C12H7F4I2NO (space group P-1) by HSE06 => theoretical least direct gap 4.07 eV, theoretical band gap with spin-orbit coupling 3.91 eV, theoretical least direct gap with spin-orbit coupling 4.02 eV
Cd4OF6 (space group P4_2/nmc) by r2SCAN => highest polar longitudinal frequency 513 cm-1
PbCu2O3 (space group Pmmn) by r²SCAN+U+rVV10 (remark: without LO-TO splitting) => highest zone-center phonon 614 cm⁻¹
HfSiO4 (space group I4_1/amd), silicon–lanthanum complex (SiHf–LaHf) by PBE0 (remark: the host may rearrange around La_Hf–Si_Hf(+1)) => binding energy (positive if they attract) (La_Hf(0) + Si_Hf(+1) → La_Hf–Si_Hf(+1)) 1.06 eV
K2LiCoF6 (space group Immm) by r²SCAN+U => Curie Weiss temperature -11 K
NbPd2Au2 (space group C2/m) by r2SCAN (remark: metallic, and in good metals electrons carry most of the heat) => bulk over shear modulus 2.70, longitudinal sound speed 4.51 km/s, transverse sound speed 2.25 km/s, mean sound speed 2.52 km/s, Debye temperature 297 K, minimum lattice thermal conductivity 0.78 W/(m K)
Ba3SrTa2Mo2O12 (space group Pn-3m), (100) slab by r2SCAN => surface energy 1.3 J/m²
Cs3Cu2NpCl9 (space group P-3m1) by r²SCAN+U+rVV10 => largest spin moment within a sphere 2.91 μB
Cs2AgPbF6 (space group Fm-3m) by r2SCAN => wavelength (dip in reflectance) 560 nm, reflectance (dip in reflectance) 0.0 %
Ca2AuP (space group R3m) by PBEsol => elastic constant C33 60.24 GPa, elastic constant C44 20.22 GPa, Poisson's ratio (Hill average) 0.304, longitudinal speed of sound in a polycrystal 3.697 km/s, transverse speed of sound in a polycrystal 1.960 km/s, elastic Debye temperature 220.4 K
BaTm2NiO5 (space group Immm) by r²SCAN+U => highest phonon frequency 832 cm-1, highest longitudinal phonon frequency at gamma 832 cm-1, mean phonon frequency 283 cm-1, Debye temperature of the mean phonon frequency 544 K, widest phonon gap 158 cm-1, zero point energy 52.7 meV/atom
SrHfAu2 (space group P4/mmm) by PBEsol => lowest optical phonon at the zone centre (negative if imaginary) 67.65 cm⁻¹
Ag2Cr2SbS6 (space group C2/m) by r2SCAN => percent change of axes for 1 percent of volume (a) 0.30, percent change of axes for 1 percent of volume (b) 0.39, percent change of axes for 1 percent of volume (c) 0.81
ordered Zr0.25Ti0.75Si (space group Cm), [100] axis strained by +2%, remaining dimensions unchanged by r2SCAN => density of states within about 0.2 eV of the Fermi level 0.363 states/eV per atom, energy relative to the unstrained cell 4.203 meV/atom, uniaxial stress, positive in tension 4.277 GPa
Ca2AuZn2 (space group C2/m) by r2SCAN => electrons per atom (filled shells, Au 5d) 9.8, band centre from the Fermi level (filled shells, Au 5d) -4.91 eV, electrons per atom (filled shells, Zn 3d) 10, band centre from the Fermi level (filled shells, Zn 3d) -7.44 eV
La4Fe3IrSi4 (space group P-4m2) by r2SCAN => magnetic moment 0.0 μB per atom
K2Na3SiP3 (space group Pnma) by r²SCAN+rVV10 => theoretical band gap 1.1 eV
SrAu6Zn6 (space group Immm) by r2SCAN => elastic constant (C44) 22.2 GPa, elastic constant (C55) 7.2 GPa, elastic constant (C66) 10.6 GPa
Mg4IrPd3 (space group P4/mmm) by r2SCAN => electrons per atom (filled shells, Ir 5d) 8.7, band centre from the Fermi level (filled shells, Ir 5d) -2.19 eV, electrons per atom (filled shells, Pd 4d) 9.6, band centre from the Fermi level (filled shells, Pd 4d) -3.27 eV
LaMg2Ni2 (space group I4/mmm) by r2SCAN => absorption of a small sphere in water (400 to 700 nm) 16 μm²/μm³, absorption of a small sphere in water (700 to 1350 nm) 5.3 μm²/μm³
trigonal HfS2(0001) on trigonal Se(10-10) by r²SCAN+rVV10 => work of separation 0.244 J/m², shortest distance across 3.39 Å, interface dipole 0.0604 eV
Co7Ga3 (space group C2/m), (110) slab, 7.6 Å thick film by HSE06 => magnetic moment 1.3 μB per atom
Ba3SrIr2O9 (space group P-3m1) by r2SCAN => volume 15 Å³ per atom
Mg3Zn5Hf4O16 (space group P2), ion: Mn2+ by r²SCAN+U, scaled to measurement => energy of Mn²⁺'s emission from r2SCAN+U 2.58 eV